First-principles data

## Nb3WTe7Se (#160)
hybrid DFT (HSE06) results
calculated bandgap energy: 0.0 eV

## TiW2Pt (#40)
HISS results
calculated bandgap energy: 0.0 eV

## C14H17N5OS2Zn (#2)
hybrid DFT (HSE06) results
calculated bandgap energy: 3.2 eV

## TaSiN3 (P21/c)
DFT (r2SCAN) results
calculated bandgap energy: 1.9 eV

## CaAuBi (#216)
hybrid DFT (HSE06) results
calculated bandgap energy: 0.0 eV

## K3PrAc2Se6 (#12)
hybrid DFT (HSE06) results
remark: 4f levels left out
calculated bandgap energy: 3.0 eV

## BiNiF5 (#15)
hybrid DFT (HSE06) results
calculated bandgap energy: 5.5 eV

## AuSb2P (#8)
hybrid DFT (HSE06) results
calculated bandgap energy: 0.0 eV